Computed values

At the r²SCAN level, Ba6InGe2 in Immm shows an energy above hull of 63 meV/atom, a cohesive energy of 3.00 eV/atom, a states at Fermi level of 0.74 per eV per atom, an unenhanced Sommerfeld coefficient of 15.66 mJ/(mol K²) and a density of 4.63 g/cm³.